LDA gives Mo2ReTe8Ti (P-6m2) a unit cell volume of 288.2 Å³ and a number of atoms in the cell of 12.